crystal, space group, case, functional, result
TiCoK2S4, "Fddd, orthorhombic", -, r²SCAN+rVV10, electron effective mass 2.20 m_e
RbSe2Br6, "C2/c, monoclinic", -, r²SCAN+rVV10, Se–Br nearest-neighbor distance 2.41 Å; Rb–Br nearest-neighbor distance 3.46 Å
barium squarate, "I4/mcm, tetragonal", -, r²SCAN, V_zz at the O nucleus -13.1 ×10²¹ V/m²; asymmetry parameter of the electric field gradient at O 0.60; O quadrupolar coupling magnitude 8.14 MHz; frequency of the uppermost O NQR line 2.30 MHz
Na2Mg3F8, C2/m, -, BSE on r²SCAN, X-ray linear dichroism (XLD) at the fluorine K edge 0.70 Mb; Bethe-Salpeter exciton binding energy E_b of the first F 1s absorption peak 0.8 eV
Ca2CrSbO6, P21/c, -, r²SCAN+U, electron m* (∥ b) 1.1 m_e; effective mass of electrons at an angle of 16° to the normal of the ab plane 1.1 m_e; effective mass m_n* for electrons 16° away from the a axis 1.3 m_e
Nb2HfSe6, "C2/m, monoclinic", -, r²SCAN+D3(BJ), formation enthalpy -1.1 eV/atom
Mg2HfGeSe6, R3, -, PET-OMAD-S (machine-learned potential), wavenumber of the lowest-lying optical phonon at the Brillouin zone centre (negative if imaginary) 62.00 cm⁻¹
Sn4Ti5, "P6_3/mcm, hexagonal", -, r²SCAN, electron occupation of the 3d subshell per titanium atom 3.0; centroid of the occupied Ti 3d PDOS (E_F = 0) -1.43 eV; electron occupation of the 5s subshell per tin atom 1.4; centroid of the occupied Sn 5s PDOS (E_F = 0) -7.89 eV; electron occupation of the 5p subshell per tin atom 3.0; centroid of the occupied Sn 5p PDOS (E_F = 0) -3.02 eV
L10 RhTi, -, -, r²SCAN, average QTAIM charge of Ti 1.42 e; average QTAIM charge of Rh -1.42 e
Mo3TaS8, "Imm2, orthorhombic", -, r²SCAN-L, "near-Fermi-level density of states (DOS, window half-width ≈ 0.4 eV) 0.268 states/eV per atom"
HfTi2AlN, Cmcm, "(110) surface, 8.9 Å film", SG4, "near-Fermi-level density of states (DOS, window half-width ≈ 0.2 eV) 0.948 states/eV per atom"
SnAu4La2Sb, "P-3m1, trigonal", -, r²SCAN, V_zz at the La nucleus 1.21 ×10²¹ V/m²; asymmetry parameter of the electric field gradient at La 0.00; La quadrupolar coupling magnitude 6.05 MHz; frequency of the uppermost La NQR line 1.30 MHz; V_zz at the Sn nucleus -10.2 ×10²¹ V/m²; asymmetry parameter of the electric field gradient at Sn 0.00
YRhSi3, I4mm, -, r²SCAN, formation enthalpy -0.8 eV/atom
CsMg4PAs2, P4/mmm, -1% biaxial strain in the (100) plane, LDA, wavenumber of the lowest-lying optical phonon at the Brillouin zone centre (negative if imaginary) 50.07 cm⁻¹
AuPd2IrBa6, "R3, rhombohedral", -, r²SCAN, Drude plasma frequency 2.03 eV; rms electron group velocity at E_F 3.37 ×10⁵ m/s; product of electrical resistivity ρ and carrier mean free path λ 43.5 ×10⁻¹⁶ Ω m²; smallest intraband plasma frequency 1.85 eV; Drude plasma energy (maximum over directions) 2.36 eV; best-axis ρλ 33.6 ×10⁻¹⁶ Ω m²
aluminum tantalate (001), "Pbcn, orthorhombic", -, the study of adsorption in HSE06+D4 (starting from r²SCAN's structures), CO adsorption energy (HSE06+D4) -0.61 eV